First-principles data

* ScNaTe$_{2}$ [R-3m]: PBEsol, with HSE06's band energies acoustic-mode share of the resistance to electron transport, to the nearest 5 percent 0.00 %, electron transport lifetime τ$_{tr}$ 17 fs, electron mobility along the highest-mobility axis (full matrix elements) 58 cm²/(V s), magnitude of the Seebeck coefficient at an electron concentration of 10¹⁸ cm⁻³ in that model 520 uV/K, n-type density-of-states effective mass from HSE06 bands 1.72 m0, p-type Seebeck coefficient magnitude predicted by that model for 10¹⁸ carriers/cm³ 360 uV/K
* BiZrSe [Immm]: DFT-PBEsol (remark: without LO-TO splitting) highest-frequency Γ mode without LO–TO splitting 222 1/cm
* NbLa$_{3}$O$_{7}$ [Cmcm], [010] axis strained uniaxially by +1.6%: DFT-HSE06 calculated band gap 4.5 eV; vs measured: unstrained NbLa3O7 (phase not stated): band gap = 3.9 eV (powder)
* NiLi$_{2}$O$_{2}$, (0001) slab, ~10 Å thick, outermost Li replaced by Cu: DFT-r2SCAN WF 4.3 eV
* wurtzite indium mononitride, under biaxial strain of -1.5% in the (10-10) plane: DFT-PBEsol strain energy E$_{s}$ 4.808 meV atom⁻¹, mean biaxial stress (tension positive) -3.300 GPa
* Fe3Si4 [C2/m], (010) surface, 3.6 Å film: PBEsol+DMFT largest screened d-shell local moment in the paramagnetic phase 1.708 μ_B, max. d-shell μ$_{inst}$ 2.244 μ_B, mass enhancement factor 4.027
* Mo$_{2}$WSe$_{6}$ [P3m1]: r2SCAN+SOC spin-splitting energy ΔE (CB) 24 meV
* FeY$_{3}$Se [P2$_{1}$/m]: DFT-r2SCAN EFG V$_{zz}$ (Fe) -3.97 ×10²¹ V/m², η$_{Q}$(Fe) 0.33, EFG V$_{zz}$ (Se) -4.10 ×10²¹ V/m², η$_{Q}$(Se) 0.91
* silver metasilicate [Cmc2$_{1}$]: DFT-r2SCAN magnetization M 0.0 μB per atom
* Er$_{3}$CsSe$_{5}$ [Pnma]: r2SCAN+rVV10 EFG V$_{zz}$ (Cs) -7.26 ×10²¹ V/m², η$_{Q}$(Cs) 0.87, size of the Cs NMR quadrupolar coupling C$_{Q}$ 0.602 MHz, highest ν$_{NQR}$(Cs) 0.119 MHz
* CaAsF$_{7}$ [P-1]: DFT-r2SCAN size of the As NMR quadrupolar coupling C$_{Q}$ 43.3 MHz, highest ν$_{NQR}$(As) 21.8 MHz
* orthorhombic Zn$_{2}$SnO$_{4}$(010) [spinel (110)] with a monoclinic TaSb$_{2}$(20-1) overlayer: r2SCAN+rVV10 (remark: this method failed a lab check: work of separation) work of separation 1.29 J m⁻²
* NaSb$_{2}$ [C2/m]: r2SCAN+rVV10 hull distance 14 meV atom⁻¹, cohesive energy 2.52 eV atom⁻¹, crystallographic density D$_{x}$ 4.83 g/cm³, ΔH$_{f}$ (incl. SOC) -0.278 eV atom⁻¹
* PdBaF$_{4}$ [I4/mcm]: DFT-HSE06 calculated smallest valence-to-conduction band separation at the same k-point 3.79 eV, calculated band gap including spin-orbit coupling 3.73 eV
* BaVB$_{2}$O$_{6}$ [R-3]: DFT-HSE06 calculated band gap 2.7 eV
* Cu$_{2}$IrMg$_{4}$ [R-3m]: DFT-r2SCAN ε$_{2}$ at 0.5 eV excluding the intraband (Drude) term 58, ε$_{2}$ at 0.75 eV excluding the intraband (Drude) term 42, ε$_{2}$ at 1 eV excluding the intraband (Drude) term 23, ε$_{2}$ at 1.25 eV excluding the intraband (Drude) term 20, ε$_{2}$ at 1.5 eV excluding the intraband (Drude) term 19, ε$_{2}$ at 2 eV excluding the intraband (Drude) term 19
* hexagonal gallium mononitride, oxygen–zinc defect pair (O$_{N}$–Zn$_{Ga}$): DFT-r2SCAN lowest energy found at a separation of 3.23 Å relative to the nearest-neighbor pair (charge state 0) 0.43 eV, lowest energy found at a separation of 3.73 Å relative to the nearest-neighbor pair (charge state 0) 0.48 eV, lowest energy found at a separation of 3.74 Å relative to the nearest-neighbor pair (charge state 0) 0.48 eV, lowest energy found at a separation of 4.54 Å relative to the nearest-neighbor pair (charge state 0) 0.48 eV
* CaNaCs$_{2}$F$_{6}$ [Fm-3m]: DFT-r2SCAN EFG V$_{zz}$ (Cs) 0.00 ×10²¹ V/m², EFG V$_{zz}$ (Na) 0.00 ×10²¹ V/m², EFG V$_{zz}$ (Ca) 0.00 ×10²¹ V/m², EFG V$_{zz}$ (F) -2.71 ×10²¹ V/m², η$_{Q}$(F) 0.00
* Ta$_{3}$AlN$_{4}$ [P6$_{3}$/mmc]: DFT-PBEsol bulk modulus B 335 GPa
* TiAl3-type InPd$_{3}$ [I4/mmm], under biaxial strain of -2% in the (001) plane: PET-OMat-S (machine-learned potential) volume 16 A^3/atom
* PuLi$_{2}$SbSe$_{4}$ [P2/m]: DFT-r2SCAN magnetization M 0.0 μB per atom
* MgZnPtO4 [Imma], at 600 K: DFT-r2SCAN frequency ω at which the normalized cumulative κ$_{L}$ of 100 nm grains reaches 50% 88 1/cm, frequency ω at which the normalized cumulative κ$_{L}$ of 100 nm grains reaches 90% 255 1/cm
* SbGa$_{3}$Se$_{4}$Te$_{2}$ [Cm], [100] axis strained uniaxially by +1.6%: DFT-r2SCAN (remark: doubtful) directional harmonic mean hole mass ⟨1/m$_{h}$*⟩⁻¹ 0.843 m0
* CrMg$_{2}$SbO$_{6}$ [P2$_{1}$/m]: DFT-HSE06 calculated band gap 3.6 eV